{"formula": "LaIn5 intermetallic", "sg": "No. 71", "xc": "DFT-r2SCAN", "density of states at the Fermi energy [per eV per atom]": 0.44}
{"formula": "TiAgAl intermetallic", "sg": "No. 63", "xc": "DFT-r2SCAN", "interband ε_2 at 0.5 eV": 36, "interband ε_2 at 0.75 eV": 46, "interband ε_2 at 1 eV": 36, "interband ε_2 at 1.25 eV": 26, "interband ε_2 at 1.5 eV": 25, "interband ε_2 at 2 eV": 24}
{"formula": "Ga2S2Se", "sg": "No. 9", "xc": "DFT-r2SCAN", "wavenumber of the lowest-lying optical phonon at the Brillouin zone centre (negative if imaginary) [cm⁻¹]": 65.27, "ε_∞ (isotropic average)": 5.787, "isotropically averaged refractive index n(λ → ∞)": 2.406}
{"formula": "C3H9AsN6O4", "sg": "No. 2", "xc": "r²SCAN+rVV10", "conduction-band effective mass [m_0]": 1.20}
{"formula": "CuTiPS5", "sg": "No. 2", "xc": "DFT-r2SCAN", "B_0 [GPa]": 16}
{"formula": "SrLa2SnO6 (strontium lanthanum tin oxide)", "sg": "No. 148", "case": "-3% axial strain in the [11-20] direction", "xc": "DFT-r2SCAN", "remark": "without LO-TO splitting", "highest Γ-point phonon frequency [cm⁻¹]": 638}
{"formula": "V2S3 (divanadium trisulfide)", "sg": "No. 2", "xc": "DFT-r2SCAN", "max. atomic-sphere spin moment m_s [μB]": 1.75}
{"formula": "BeCu2I4 (beryllium copper iodide)", "sg": "No. 121", "xc": "DFT-HSE06", "c33 [GPa]": 35.32, "c44 [GPa]": 18.38, "isotropic Poisson ratio (VRH)": 0.262, "speed of sound (longitudinal, polycrystalline) [km/s]": 2.778, "transverse sound velocity v_t of the polycrystalline aggregate [km/s]": 1.578, "θ_D from the mean sound velocity [K]": 167.1}
{"formula": "ZrCo6Ga6 intermetallic", "sg": "No. 71", "xc": "DFT-r2SCAN", "stiffness matrix element C44 [GPa]": 69.8, "stiffness matrix element C55 [GPa]": 88.4, "stiffness matrix element C66 [GPa]": 76.0}
{"formula": "ScInSi2O7", "sg": "No. 74", "case": "biaxial ε_∥ = -2%, (001) plane", "xc": "DFT-HSE06", "calculated bandgap energy [eV]": 4.72}
{"formula": "Ni3AsS", "sg": "No. 26", "xc": "DFT-r2SCAN", "N_3d(E_F) of Ni in states/(eV·Ni atom)": 0.83, "N_4s(E_F) of As in states/(eV·As atom)": 0.072, "N_4p(E_F) of As in states/(eV·As atom)": 0.37, "N_3p(E_F) of S in states/(eV·S atom)": 0.53}
{"formula": "TaRhIr2 intermetallic", "sg": "No. 123", "case": "keeping the TaRhNi2 lattice", "xc": "TM", "calculated bandgap energy [eV]": 0.00}
{"formula": "W24Mo3TcGeAs", "sg": "No. 99", "xc": "DFT-r2SCAN", "shear modulus [GPa]": 150, "Young's modulus of elasticity [GPa]": 381}
{"formula": "Y8Ge3PS4", "sg": "No. 166", "xc": "DFT-r2SCAN", "n(Y 4d) per atom summed over filled states": 2.0, "n(Ge 4s) per atom summed over filled states": 1.3, "DOS-weighted average of E − E_F over occupied Ge 4s states [eV]": -8.16, "n(Ge 4p) per atom summed over filled states": 3.2, "DOS-weighted average of E − E_F over occupied Ge 4p states [eV]": -1.66, "n(P 3p) per atom summed over filled states": 4.0}
{"formula": "Tl3UF7 (thallium uranium fluoride)", "sg": "No. 8", "xc": "r²SCAN+U", "d_NN(U–F) [Å]": 2.20, "d_NN(Tl–F) [Å]": 2.53}
{"formula": "LaPt2Al3 intermetallic", "sg": "No. 12", "xc": "DFT-r2SCAN", "⟨V_Bader⟩(La) [Å^3]": 21.3, "⟨V_Bader⟩(Pt) [Å^3]": 33.5, "⟨V_Bader⟩(Al) [Å^3]": 8.4}